Computed values

| crystal | space group | case | theory | result |
|---|---|---|---|---|
| KAlSiO4 | I-4, tetragonal | +2.4% biaxial strain parallel to (110) | DFT-r2SCAN | strain energy 5.951 meV/atom; mean in-plane stress σ∥ (positive = tensile) 2.519 GPa |
| TiRuRh6 | P4/mmm, tetragonal | - | DFT-r2SCAN | 3d-projected local density of states at the Fermi level per eV per titanium atom 0.47; 4d-projected local density of states at the Fermi level per eV per ruthenium atom 1.21; 4d-projected local density of states at the Fermi level per eV per rhodium atom 0.73 |
| CuSn(BO3)2 | P-1, triclinic | - | DFT-r2SCAN | bulk modulus B0 148 GPa |
| ordered CuBSe0.5S1.5 | C2, monoclinic | F_S center, Wyckoff position 4c at (0.25, 0.77, 0.31) | DFT-HSE06 | E(+/0) - E_VBM 1.75 eV; E_CBM - E(+/0) 0.82 eV; E(0/−) - E_VBM 1.79 eV; E_CBM - E(0/−) 0.78 eV |